film of AlP(110) on ZrGeTe$_4$(010), coincidence cell 2 / r2SCAN+rVV10 with HSE06 band edges / valence offset (film less substrate): -1.52 eV / conduction offset (film less substrate): 0.111 eV
film of NaF(100) on Zr$_3$GeO$_8$(001) / r2SCAN+rVV10 with HSE06 band edges / valence offset (film less substrate): -1.45 eV / conduction offset (film less substrate): 1.67 eV
film of Ba$_2$CaWO$_6$(001) on ScF$_3$(100) / r2SCAN+rVV10 with HSE06 band edges / valence offset (film less substrate): 2.74 eV / conduction offset (film less substrate): -1.81 eV
film of ZnP$_2$(001) on ZnSe(100) / r2SCAN+rVV10 with HSE06 band edges / valence offset (film less substrate): 0.12 eV / conduction offset (film less substrate): -0.09 eV
film of AlP(110) on GaAs(110) / r2SCAN+rVV10 with HSE06 band edges / valence offset (film less substrate): -1.29 eV / conduction offset (film less substrate): -0.34 eV
film of rhombohedral InSe(0001) on Mg$_3$Sb$_2$(01$\bar{1}$1), coincidence cell 4 / r2SCAN+rVV10 with HSE06 band edges / valence offset (film less substrate): -0.394 eV / conduction offset (film less substrate): 0.212 eV
film of BeF$_2$(10$\bar{1}$1) on AlAs(110) / r2SCAN+rVV10 with HSE06 band edges / valence offset (film less substrate): -6.40 eV / conduction offset (film less substrate): 2.68 eV
film of As$_2$S$_3$(010) on rhombohedral Al$_2$O$_3$(0001) / r2SCAN+rVV10 with HSE06 band edges / valence offset (film less substrate): 0.210 eV / conduction offset (film less substrate): -5.28 eV